DFT results

PBEsol run on KAlSi (P4/nmm) finished: ρ(300 K) = 69.7 μΩ cm